Computed values

* hexagonal Pt2Te in P6_3/mmc: DFT (r2SCAN) transport spin polarization (negative if minority spins dominate) 0.00 %, lowest plasma frequency ωp along any direction 5.60 eV, intraband plasma frequency maximised over crystal directions 7.00 eV, resistivity–mean free path product 10.8 10⁻¹⁶ Ω m², best-axis resistivity scaling figure of merit ρ0 × λ 8.3 10⁻¹⁶ Ω m², product of bulk resistivity and mean free path along the least favourable axis 12.6 10⁻¹⁶ Ω m²
* PtCu4 in I4/m: DFT (r2SCAN) transport spin polarization (negative if minority spins dominate) 0.00 %, lowest plasma frequency ωp along any direction 6.53 eV, intraband plasma frequency maximised over crystal directions 6.75 eV, resistivity–mean free path product 9.5 10⁻¹⁶ Ω m², best-axis resistivity scaling figure of merit ρ0 × λ 9.2 10⁻¹⁶ Ω m², product of bulk resistivity and mean free path along the least favourable axis 10.0 10⁻¹⁶ Ω m²
* hexagonal ordered Hf0.75Ti0.25 in P-6m2: DFT (r2SCAN) transport spin polarization (negative if minority spins dominate) 0.00 %, lowest plasma frequency ωp along any direction 3.38 eV, intraband plasma frequency maximised over crystal directions 4.04 eV, resistivity–mean free path product 14.9 10⁻¹⁶ Ω m², best-axis resistivity scaling figure of merit ρ0 × λ 13.7 10⁻¹⁶ Ω m², product of bulk resistivity and mean free path along the least favourable axis 17.9 10⁻¹⁶ Ω m²
* gamma2-Mn5Al8 in R3m: DFT (r2SCAN) transport spin polarization (negative if minority spins dominate) -3 %, lowest plasma frequency ωp along any direction 1.50 eV, intraband plasma frequency maximised over crystal directions 1.67 eV, resistivity–mean free path product 39.2 10⁻¹⁶ Ω m², best-axis resistivity scaling figure of merit ρ0 × λ 37.5 10⁻¹⁶ Ω m², product of bulk resistivity and mean free path along the least favourable axis 43.0 10⁻¹⁶ Ω m²